Computed values

Mg2C3 [C2/m], -1.5% biaxial strain in the (100) plane / r2SCAN meta-GGA / lowest ω_opt(Γ) (< 0 if imaginary) 244.7 cm^-1
rhombohedral Al4C3 [R-3m], -2.4% uniaxial strain along [11-20] / DFT (PBEsol) / lowest ω_opt(Γ) (< 0 if imaginary) 164.2 cm^-1 / Tr(κL)/3 at room temperature 26.91 W/mK / lattice thermal conductivity perpendicular to the c axis at room temperature 28.37 W/mK / phonon thermal conductivity along the c-axis at room temperature 23.99 W/mK / lattice thermal conductivity (κxx + κyy + κzz)/3 at room temperature with one isotope per element 26.96 W/mK
RuGaGe [F-43m] / vdW-DF3-opt2 / lowest ω_opt(Γ) (< 0 if imaginary) 171.7 cm^-1
MgZnNa2F6 [Fm-3m] / DFT (PBEsol) / lowest ω_opt(Γ) (< 0 if imaginary) -127.7 cm^-1 / mean high-frequency relative permittivity 2.084 / zero-frequency electronic refractive index (directional average) 1.444 / birefringence Δn (ne − no) 0.000
BaHgZn2Ga [Imm2], at 2 GPa / DFT (PBEsol) / lowest ω_opt(Γ) (< 0 if imaginary) 47.74 cm^-1
SnPd2Cu [Fm-3m] / DFT (PBEsol) / lowest ω_opt(Γ) (< 0 if imaginary) 126.4 cm^-1
CaIrSn [P4/nmm], -1.5% biaxial strain in the (001) plane / PET-OMat-S (machine-learned potential) / lowest ω_opt(Γ) (< 0 if imaginary) 81.46 cm^-1
Rb2LuScS4 [P2/m] / MACE-MPA-0 (machine-learned potential) / lowest ω_opt(Γ) (< 0 if imaginary) 60.79 cm^-1
MgAl2Te4 [P-42m] / PET-OMat-S (machine-learned potential) / lowest ω_opt(Γ) (< 0 if imaginary) 60.67 cm^-1 / Tr(κL)/3 at room temperature 6.356 W/mK / lattice thermal conductivity perpendicular to the c axis at room temperature 7.385 W/mK / phonon thermal conductivity along the c-axis at room temperature 4.298 W/mK / lattice thermal conductivity (κxx + κyy + κzz)/3 at room temperature with one isotope per element 6.596 W/mK
MgO [R3m] / DFT (PBEsol) / lowest ω_opt(Γ) (< 0 if imaginary) 115.8 cm^-1 / mean high-frequency relative permittivity 3.089 / zero-frequency electronic refractive index (directional average) 1.758 / birefringence Δn (ne − no) 0.012; vs experiment: MgO (Fm-3m): electronic permittivity = 2.95 (table mostly at 300 K); MgO (periclase, Fm-3m): refractive index = 1.74 (visible light)
Cd4HgS5 [R3m], at 8 GPa / Stillinger-Weber (force field) / lowest ω_opt(Γ) (< 0 if imaginary) 45.72 cm^-1
Cs2Ag2SeTe [P-6m2] / MACE-MPA-0 (machine-learned potential) / lowest ω_opt(Γ) (< 0 if imaginary) 30.67 cm^-1
PbGe12Si3 [P3m1] / PET-OMAD-S (machine-learned potential) / lowest ω_opt(Γ) (< 0 if imaginary) 23.52 cm^-1
C20H8S2 [P21/c], at 1.5 GPa / rVV10 / lowest ω_opt(Γ) (< 0 if imaginary) 46.76 cm^-1
Ti3PtN [Pm-3m], on the lattice of Cr3PtN / DFT (PBEsol) / lowest ω_opt(Γ) (< 0 if imaginary) 192.0 cm^-1
YTiN2 [R-3m] / r2SCAN meta-GGA / lowest ω_opt(Γ) (< 0 if imaginary) 168.7 cm^-1 / ab-plane electron-phonon resistivity at room temperature 23.39 micro-ohm cm / c-axis ρe-ph at room temperature 17.24 micro-ohm cm / electron-phonon coupling strength λ 0.517 / average distance an electron travels between collisions at room temperature 5.586 nm
SiAsS [P-1], +2.4% uniaxial strain along [100] / r2SCAN+D3(BJ) / lowest ω_opt(Γ) (< 0 if imaginary) 112.3 cm^-1
SrMg2F6 [P-31m] / r2SCAN meta-GGA / lowest ω_opt(Γ) (< 0 if imaginary) 106.7 cm^-1 / mean high-frequency relative permittivity 1.956 / zero-frequency electronic refractive index (directional average) 1.399 / birefringence Δn (ne − no) 0.000
CdPb3SSeTe2 [Cm] / DFT (PBEsol) / lowest ω_opt(Γ) (< 0 if imaginary) 30.75 cm^-1
YHOSe [P21/m], -3% biaxial strain in the (001) plane / DFT (PBEsol) / lowest ω_opt(Γ) (< 0 if imaginary) 89.48 cm^-1
Ag2CuAl3 [Cmmm], on the lattice of Ru2CuAl3 / r2SCAN meta-GGA / lowest ω_opt(Γ) (< 0 if imaginary) 47.26 cm^-1
Fe4MnRuPt4Ni2 [P4mm] / PET-OMat-S (machine-learned potential) / lowest ω_opt(Γ) (< 0 if imaginary) 38.96 cm^-1
BaAgZn2Ga [Imm2] / PET-OMAD-S (machine-learned potential) / lowest ω_opt(Γ) (< 0 if imaginary) 42.90 cm^-1
LiBiSSe [R3m] / DFT (PBEsol) / lowest ω_opt(Γ) (< 0 if imaginary) 80.26 cm^-1